First-principles data

tetragonal Mg₂Hf₃ZrIn₆ (I4mm)
functional: r2SCAN meta-GGA
volume of the conventional unit cell: 523.0 Å³
number of atoms in the cell: 24
volume per atom: 21.79 Å³

orthorhombic TaVO₅ (Cmcm)
functional: PET-OMAD-S (machine-learned potential)
unit cell volume: 447.6 Å³
number of atoms in the cell: 28
volume per atom: 15.99 Å³

rhombohedral Ba₄ThSb₂Se₃ (R3m)
functional: r2SCAN+rVV10
unit cell volume (hexagonal axes, Z = 3): 1107 Å³
volume per atom: 36.91 Å³

trigonal InAl₃N₃As (P3m1)
functional: BEEF-vdW
cell volume V (8 atoms): 117.6 Å³
volume per atom: 14.70 Å³

orthorhombic Cu₂GeSe₃
functional: r2SCAN meta-GGA
unit cell volume (Z = 2): 258.8 Å³

La5TlSe2S2 (Cm)
functional: SOGGA
conventional cell volume: 541.3 Å³
number of formula units Z: 2

trigonal Cd₂MgSe₂Te (P3m1)
functional: PET-MAD-S 1.6 (machine-learned potential)
unit-cell volume: 181.6 Å³
number of atoms in the cell: 6

orthorhombic HfSiO₄ (Cmmm)
functional: r2SCAN meta-GGA
unit-cell volume (12 atoms): 120.8 Å³

orthorhombic Zn₄OS₃ (Pmn2₁)
functional: SevenNet-l3i5 (machine-learned potential)
unit-cell volume (16 atoms): 287.7 Å³

monoclinic Pb₃Zr₂SnO₉ (Pm)
functional: WC
volume of the conventional unit cell (Z = 1): 215.8 Å³

tetragonal LaPt₂Cd₂ (I4/mmm)
functional: DFT (PBEsol)
volume of the conventional unit cell: 213.1 Å³
number of formula units Z: 2
volume per atom: 21.31 Å³

hexagonal PbSe (P6₃/mmc)
functional: r2SCAN+rVV10
volume of the unit cell (Z = 2): 115.9 Å³